According to r2SCAN, CuRhAsO6 (P-31c, No. 163) has a rms displacement along one axis at 298 K (Cu) of 0.073 Å, a rms displacement along one axis at 298 K (Rh) of 0.060 Å, a rms displacement along one axis at 298 K (As) of 0.065 Å and a rms displacement along one axis at 298 K (O) of 0.076 Å.
According to r2SCAN, Sc2(SeO3)3 (P63/m) (at 300 K) has a median speed (heat carriers along the worst direction) of 1.1 km/s.